IrFe3N [#221] | DFT-r2SCAN (remark: doubtful: two programs disagree under PBEsol) | theoretical density 10.99 g/cm^3